Q: What does r2SCAN give for Y2ScMgN [P4/mmm]?
A: The R(450 nm) is 46 %, the R(550 nm) is 45 %, the R(633 nm) is 43 % and the R(650 nm) is 43 %.

Q: What does r2SCAN give for TaSb<sub>2</sub> [C2/m]?
A: The R(450 nm) is 50 %, the R(550 nm) is 49 %, the R(633 nm) is 48 % and the R(650 nm) is 48 %.

Task: estimate the r2SCAN result for Sc3Cu2Au [P-3m1].
Answer: R(450 nm) 29 %, R(550 nm) 31 %, R(633 nm) 49 % and R(650 nm) 51 %

Q: What does r2SCAN give for Hf2Al6Si [C2/m]?
A: The R(450 nm) is 64 %, the R(550 nm) is 60 %, the R(633 nm) is 62 % and the R(650 nm) is 63 %.

Q: What does r2SCAN give for Nb3Rh4Cu [Pmma]?
A: The R(450 nm) is 58 %, the R(550 nm) is 60 %, the R(633 nm) is 62 % and the R(650 nm) is 62 %.

Q: What does r2SCAN give for SrCu<sub>4</sub>Sn<sub>12</sub> [Im-3]?
A: The R(450 nm) is 70 %, the R(550 nm) is 75 %, the R(633 nm) is 76 % and the R(650 nm) is 77 %.

Task: estimate the r2SCAN+rVV10 result for AuGe<sub>2</sub>S<sub>2</sub> [C2/m].
Answer: R(450 nm) 37 %, R(550 nm) 37 %, R(633 nm) 37 % and R(650 nm) 37 %

Task: estimate the r2SCAN result for SrRhAl<sub>4</sub> [Pmma].
Answer: R(450 nm) 56 %, R(550 nm) 54 %, R(633 nm) 56 % and R(650 nm) 56 %

Task: estimate the r2SCAN result for W<sub>2</sub>RuB<sub>2</sub> [Immm].
Answer: R(450 nm) 57 %, R(550 nm) 60 %, R(633 nm) 61 % and R(650 nm) 61 %

Q: What does r2SCAN give for MoPd<sub>2</sub>Au [R3m]?
A: The R(450 nm) is 56 %, the R(550 nm) is 57 %, the R(633 nm) is 58 % and the R(650 nm) is 60 %.

Q: What does r2SCAN give for Sc<sub>3</sub>AgC [Pm-3m]?
A: The R(450 nm) is 48 %, the R(550 nm) is 50 %, the R(633 nm) is 41 % and the R(650 nm) is 39 %.

Q: What does r2SCAN give for Sr<sub>2</sub>AgZn<sub>4</sub>Al<sub>3</sub> [P-4m2]?
A: The R(450 nm) is 54 %, the R(550 nm) is 62 %, the R(633 nm) is 66 % and the R(650 nm) is 67 %.

Task: estimate the r2SCAN result for SmPt3B [P4mm].
Answer: R(450 nm) 58 %, R(550 nm) 61 %, R(633 nm) 63 % and R(650 nm) 62 %

Q: What does r2SCAN give for Mg<sub>2</sub>Au<sub>3</sub>Al<sub>2</sub> [C2/m]?
A: The R(450 nm) is 68 %, the R(550 nm) is 65 %, the R(633 nm) is 66 % and the R(650 nm) is 67 %.

Task: estimate the r2SCAN result for Sc<sub>2</sub>Se [P6<sub>3</sub>/mmc].
Answer: R(450 nm) 28 %, R(550 nm) 34 %, R(633 nm) 40 % and R(650 nm) 40 %

Q: What does r2SCAN give for Rh3InSnS2 [R-3m]?
A: The R(450 nm) is 41 %, the R(550 nm) is 46 %, the R(633 nm) is 56 % and the R(650 nm) is 57 %.

Task: estimate the r2SCAN result for SrAu<sub>6</sub>Ge<sub>2</sub> [C2/m].
Answer: R(450 nm) 53 %, R(550 nm) 59 %, R(633 nm) 63 % and R(650 nm) 63 %

Q: What does r2SCAN give for In<sub>2</sub>Rh<sub>2</sub>O<sub>7</sub> [Fd-3m]?
A: The R(450 nm) is 25 %, the R(550 nm) is 22 %, the R(633 nm) is 20 % and the R(650 nm) is 20 %.

Q: What does r2SCAN give for NpOS [P4/nmm]?
A: The R(450 nm) is 29 %, the R(550 nm) is 29 %, the R(633 nm) is 29 % and the R(650 nm) is 29 %.

Q: What does r2SCAN give for Sc3CBi [Pm-3m]?
A: The R(450 nm) is 31 %, the R(550 nm) is 36 %, the R(633 nm) is 38 % and the R(650 nm) is 39 %.

Q: What does r2SCAN give for Fe<sub>4</sub>Rh<sub>3</sub> [I4/mmm]?
A: The R(450 nm) is 58 %, the R(550 nm) is 59 %, the R(633 nm) is 62 % and the R(650 nm) is 63 %.

Q: What does r2SCAN give for ScMoB<sub>3</sub> [Cmcm]?
A: The R(450 nm) is 46 %, the R(550 nm) is 52 %, the R(633 nm) is 54 % and the R(650 nm) is 55 %.

Q: What does r2SCAN give for Sc<sub>6</sub>TeSe<sub>3</sub>S<sub>2</sub> [C2/m]?
A: The R(450 nm) is 12 %, the R(550 nm) is 40 %, the R(633 nm) is 58 % and the R(650 nm) is 60 %.

Q: What does r2SCAN give for CaNiAl<sub>2</sub> [Cmcm]?
A: The R(450 nm) is 49 %, the R(550 nm) is 44 %, the R(633 nm) is 49 % and the R(650 nm) is 50 %.

Task: estimate the r2SCAN result for ScRuB4 [Pbam].
Answer: R(450 nm) 44 %, R(550 nm) 48 %, R(633 nm) 44 % and R(650 nm) 45 %

Task: estimate the r2SCAN result for Mg<sub>8</sub>In<sub>5</sub>Sn [I-4].
Answer: R(450 nm) 82 %, R(550 nm) 81 %, R(633 nm) 82 % and R(650 nm) 82 %

Task: estimate the r2SCAN result for Au10Zn6Ga [P-31m].
Answer: R(450 nm) 69 %, R(550 nm) 74 %, R(633 nm) 75 % and R(650 nm) 76 %

Task: estimate the r2SCAN result for CaAuZn<sub>2</sub>Si [I4mm].
Answer: R(450 nm) 56 %, R(550 nm) 52 %, R(633 nm) 46 % and R(650 nm) 44 %

Task: estimate the r2SCAN result for Mg<sub>6</sub>RhPd [I4/mmm].
Answer: R(450 nm) 68 %, R(550 nm) 62 %, R(633 nm) 63 % and R(650 nm) 65 %

Q: What does r2SCAN give for SrCaB12 [P4/mmm]?
A: The R(450 nm) is 34 %, the R(550 nm) is 30 %, the R(633 nm) is 28 % and the R(650 nm) is 28 %.

Q: What does r2SCAN give for NbV<sub>5</sub>Rh<sub>2</sub> [P-4m2]?
A: The R(450 nm) is 61 %, the R(550 nm) is 68 %, the R(633 nm) is 70 % and the R(650 nm) is 70 %.

Task: estimate the r2SCAN result for Y<sub>5</sub>PtZn<sub>4</sub> [P4/mmm].
Answer: R(450 nm) 45 %, R(550 nm) 47 %, R(633 nm) 49 % and R(650 nm) 50 %